DFT results

MACE-MPA-0 (machine-learned potential) run on Ni5MnP (space group P4/mmm) finished: unit cell volume = 81.88 Å³, number of formula units Z = 1
DFT-PBEsol run on SnSi4CGe4 (space group R3m) finished: volume of the unit cell (hexagonal axes) = 608.2 Å³, number of atoms in the cell = 30, volume per atom = 20.27 Å³
r2SCAN+rVV10 run on chalcopyrite MgSiAs2 finished: conventional cell volume (16 atoms) = 370.2 Å³, volume per atom = 23.14 Å³
MACE-MPA-0 (machine-learned potential) run on La4Ca3 (space group I4/mmm) finished: unit cell volume = 549.2 Å³, number of formula units Z = 2, volume per atom = 39.23 Å³